Crystal & Space group & Method & Remark & Result \\
\hline
Ta$_{4}$Pt & Fmmm & HSE06 & - & unit cell volume (20 atoms) 348.6 Å³ \\
defect chalcopyrite zinc gallium sulfide & - & r²SCAN & - & unit cell volume 293.3 Å³; number of atoms in the cell 14; volume per atom 20.95 Å³ \\
Zr$_{2}$MnIr$_{2}$RuAl$_{2}$ & P$\bar{4}$m2 & HSE06 & doubtful & unit cell volume (8 atoms) 126.9 Å³ \\
Sc2PdAu & Fm-3m & PET-OMat-S (machine-learned potential) & - & unit cell volume 304.2 Å³; number of atoms in the cell 16 \\
W$_{2}$Al & I4/mcm & r²SCAN & - & unit cell volume (12 atoms) 183.2 Å³ \\
Ba2ZnWO6 & Fm-3m & PBEsol & - & unit cell volume (40 atoms) 527.6 Å³ \\
Mn4Rh3Te4 & P-43m & r2SCAN+rVV10 & - & unit cell volume (11 atoms) 221.5 Å³; volume per atom 20.14 Å³ \\
BaLa$_{12}$ & P$\bar{3}$ & r2SCAN+rVV10 & - & unit cell volume 3047 Å³; number of atoms in the cell 78 \\